When Hf2NbAlC4 [Pmmm] is calculated with PBEsol, the unit cell volume is 91.06 Å³, the number of formula units Z is 1 and the volume per atom is 11.38 Å³.
We ran MACE-MPA-0 (machine-learned potential) on Co3Si2 [P-6m2] and found that its conventional cell volume (Z = 1) is 59.89 Å³.
When Cr [Fm-3m] is calculated with PBEsol, the conventional cell volume is 45.89 Å³ and the number of atoms in the cell is 4.
When MnZnSe2 [P-4m2] is calculated with SCAN+rVV10 (remark: not the ground state), the unit cell volume is 92.70 Å³, the number of formula units Z is 1 and the volume per atom is 23.18 Å³.